First-principles data

Task: estimate the r²SCAN result for trigonal Sc2Pd3Ga in P-3m1, No. 164.
Answer: root-mean-square Fermi velocity 5.14 10⁵ m/s, plasma frequency along a 4.61 eV, plasma frequency along b 4.61 eV and plasma frequency along c 5.01 eV